DFT results

Q: What does DFT-r2SCAN give for monoclinic ZnAgPd6 (space group C2/m, No. 12)?
A: The unit-cell volume is 239.8 Å³, the number of formula units Z is 2 and the volume per atom is 14.99 Å³.

Q: What does rSCAN give for cubic BiTe (bismuth monotelluride) (space group Fm-3m, No. 225)?
A: The unit-cell volume is 271.6 Å³ and the number of formula units Z is 4.

Q: What does DFT-r2SCAN give for tetragonal Pd3Li4 (space group I4/mmm, No. 139)?
A: The cell volume is 187.7 Å³ and the number of formula units Z is 2.

Task: estimate the DFT-r2SCAN result for orthorhombic GaYSc3N5 (space group Imm2, No. 44).
Answer: conventional cell volume (Z = 2) 235.2 Å³

Task: estimate the DFT-PBE result for hexagonal NbTaN2 (space group P-6m2, No. 187).
Answer: volume of the unit cell (4 atoms) 43.76 Å³

Q: What does DFT-r2SCAN give for triclinic MgCdO2 (space group P1, No. 1)?
A: The cell volume V is 111.2 Å³, the number of formula units Z is 2 and the volume per atom is 13.90 Å³.

Task: estimate the DFT-PBEsol result for Mg2CuAs2O8 (space group P-1).
Answer: volume of the conventional unit cell 156.5 Å³ and number of formula units Z 1

Q: What does r2SCAN+D3(BJ)-ATM give for orthorhombic Cu2Cs2SSe (space group Amm2, No. 38)?
A: The conventional cell volume is 413.4 Å³, the number of formula units Z is 2 and the volume per atom is 34.45 Å³.

Q: What does PET-OMAD-S (machine-learned potential) give for tetragonal AlRh2W (space group P4/mmm, No. 123)?
A: The cell volume V (4 atoms) is 55.10 Å³ and the volume per atom is 13.78 Å³.

Task: estimate the DFT-r2SCAN result for orthorhombic BeGeN2 (space group Pmc21, No. 26).
Answer: unit cell volume (Z = 2) 73.44 Å³

Task: estimate the MACE-MPA-0 (machine-learned potential) result for tetragonal VTiO4 (space group P-421m, No. 113).
Answer: cell volume (Z = 2) 126.5 Å³

Q: What does GFN1-xTB (tight binding) give for trigonal CuAgCl2 (space group P3m1, No. 156)?
A: The volume of the unit cell (4 atoms) is 94.78 Å³.

Task: estimate the DFT-r2SCAN result for rhombohedral HfBaP2 (space group R-3m, No. 166).
Answer: unit cell volume (hexagonal axes) 294.9 Å³ and number of atoms in the cell 12

Task: estimate the DFT-PBEsol result for cubic BiSnIn (space group F-43m, No. 216).
Answer: cell volume V (12 atoms) 392.5 Å³ and volume per atom 32.71 Å³

Q: What does DFT-r2SCAN give for Ga2WN4 (space group Pmn21)?
A: The conventional cell volume (Z = 2) is 190.8 Å³.

Q: What does r2SCAN+rVV10 give for tetragonal CdMgSe2 (space group P-4m2, No. 115)?
A: The unit-cell volume (4 atoms) is 108.7 Å³ and the volume per atom is 27.17 Å³.

Q: What does DFT-r2SCAN give for tetragonal LiGaO2 (lithium gallate) (space group I-42d, No. 122)?
A: The unit-cell volume (Z = 4) is 171.4 Å³ and the volume per atom is 10.71 Å³.

Q: What does PET-OMAD-S (machine-learned potential) give for tetragonal Al2GaAs3 (space group I-4m2, No. 119)?
A: The unit cell volume is 274.3 Å³ and the number of atoms in the cell is 12.

Q: What does DFT-r2SCAN give for triclinic LaNiO4 (space group P-1, No. 2)?
A: The conventional cell volume (6 atoms) is 76.80 Å³.

Q: What does DFT-PBEsol give for monoclinic GeSiO4 (space group C2/c, No. 15)?
A: The conventional cell volume is 364.2 Å³ and the number of formula units Z is 4.

Task: estimate the DFT-r2SCAN result for Mn2O3 (space group Immm).
Answer: volume of the unit cell (10 atoms) 105.8 Å³

Q: What does DFT-r2SCAN give for monoclinic RhSr3O6 (space group C2/m, No. 12)?
A: The volume of the conventional unit cell (20 atoms) is 293.0 Å³.

Task: estimate the DFT (LDA) result for cubic Sc4As3Se (space group Pm-3m, No. 221).
Answer: cell volume 153.7 Å³ and number of atoms in the cell 8

Q: What does DFT-PBE give for orthorhombic InOCl (indium oxychloride) (space group Fddd, No. 70)?
A: The cell volume V is 804.3 Å³ and the number of atoms in the cell is 48.